VMnIrNi [Pmmm] by r²SCAN (remark: doubtful) -> volume of the unit cell (4 atoms) 51.09 Å³
CoMg$_{2}$Se$_{3}$ [#44] by r2SCAN+rVV10 -> unit-cell volume (Z = 26) 3196 Å³
Cu$_{6}$AgNi [#25] by EAM (force field) -> unit cell volume 101.3 Å³, number of formula units Z 1
Al$_{2}$CuNiIr$_{2}$ [#99] by GGA-PBEsol -> unit cell volume 151.1 Å³, number of atoms in the cell 12
ZrTi$_{3}$N$_{4}$ [#12] by GGA-PBEsol -> unit-cell volume 159.6 Å³, number of atoms in the cell 16
scandium orthoaluminate (ScAlO$_{3}$) [#12] by SevenNet-0 (machine-learned potential) -> cell volume (20 atoms) 213.0 Å³
Tb$_{2}$BaSe$_{4}$ [#62] by r²SCAN -> unit cell volume (28 atoms) 820.7 Å³
Tc$_{3}$O$_{8}$ [#123] by r²SCAN -> unit cell volume 161.4 Å³, number of atoms in the cell 11